Calculated properties

1. Tm₂O₂Te (I4/mmm): DFT (r2SCAN) volume of the unit cell (Z = 2) 181.8 Å³
2. Zn₅S₂SeTe₂ (F222): DFT (LDA) volume of the unit cell 902.8 Å³, number of formula units Z 4
3. cubic Rb₂Te: DFT-PBEsol volume of the unit cell 600.9 Å³, number of formula units Z 4
4. Mo₂TiS₈ (P3̄m1): GFN1-xTB (tight binding) volume of the unit cell (Z = 1) 247.7 Å³
5. MoMn₂O₆ (P1̄): r2SCAN+U volume of the unit cell 246.1 Å³, number of formula units Z 2
6. WAg₄O₅ (I4): hybrid DFT (HSE06) volume of the unit cell (Z = 2) 317.2 Å³
7. PtZr₂S₆ (C2/m): r2SCAN+D3(BJ) volume of the unit cell (Z = 2) 393.2 Å³
8. Ga₂In₅N₇ (R3m): GFN1-xTB (tight binding) volume of the unit cell (hexagonal axes, 42 atoms) 669.0 Å³, volume per atom 15.93 Å³
9. Zr₂Ge (I4/mmm): DFT-PBEsol volume of the unit cell 233.0 Å³, number of formula units Z 4
10. Ru6AlSi (P4/mmm): PET-OMat-S (machine-learned potential) volume of the unit cell 110.4 Å³, number of formula units Z 1, volume per atom 13.80 Å³
11. Ga₂ZrHf (I4₁md): DFT (r2SCAN) volume of the unit cell 300.2 Å³, number of formula units Z 4
12. Al: DFT-PBE volume of the unit cell 66.23 Å³, number of atoms in the cell 4
13. vacancy-ordered double perovskite PtK₂Br₆: revPBE volume of the unit cell (Z = 4) 1303 Å³
14. TlRbCs₂Br₆ (P2₁/c): r2SCAN+rVV10 volume of the unit cell 794.0 Å³, number of atoms in the cell 20, volume per atom 39.70 Å³
15. Ir₃Mo (P6₃/mmc): DFT (r2SCAN) volume of the unit cell (8 atoms) 115.7 Å³
16. NaLiZnS2 (P3m1): PET-OMat-S (machine-learned potential) volume of the unit cell 93.73 Å³, number of atoms in the cell 5
17. Sc₂S₂Se (Immm): DFT-PBEsol volume of the unit cell 220.1 Å³, number of formula units Z 2
18. RuSi2 (Fm-3m): MACE-MPA-0 (machine-learned potential) volume of the unit cell (Z = 4) 183.3 Å³
19. Pd₇Co (I4/mmm): DFT (r2SCAN) volume of the unit cell 233.7 Å³, number of formula units Z 2
20. C₈H₂₂I₆N₂Pb (P2₁/c): r2SCAN+rVV10 volume of the unit cell 1127 Å³, number of formula units Z 2
21. Fe₂C (I4/mcm): hybrid DFT (HSE06) (remark: doubtful) volume of the unit cell (12 atoms) 113.5 Å³, volume per atom 9.458 Å³
22. ScSbO₄ (P2/c): hybrid DFT (HSE06) volume of the unit cell 139.2 Å³, number of atoms in the cell 12
23. ZrNbN2 (Amm2): DFT-PBEsol volume of the unit cell (Z = 2) 88.32 Å³
24. Zn₂Si (Fm3̄m): DFT (r2SCAN) volume of the unit cell (Z = 4) 199.3 Å³
25. ZnPt₅Si (P4/mmm): hybrid DFT (HSE06) volume of the unit cell 105.6 Å³, number of atoms in the cell 7, volume per atom 15.09 Å³
26. V₃Zr (Fm3̄m): hybrid DFT (HSE06) volume of the unit cell (16 atoms) 243.0 Å³
27. MnLi₅N₄ (I4̄2m): DFT (r2SCAN) volume of the unit cell (Z = 2) 186.4 Å³
28. InPd₂La₂ (Immm): DFT (r2SCAN) volume of the unit cell 245.7 Å³, number of atoms in the cell 10
29. β-InSe: PBE+D3(BJ) volume of the unit cell (Z = 4) 236.3 Å³, volume per atom 29.53 Å³
30. ZnSnCd₃Te₅ (R3m): DFT-PBEsol volume of the unit cell (hexagonal axes, Z = 3) 802.4 Å³
31. InP: r2SCANh volume of the unit cell 204.2 Å³, number of formula units Z 4
32. CsLiO (P4/nmm): r2SCAN+rVV10 volume of the unit cell (6 atoms) 104.9 Å³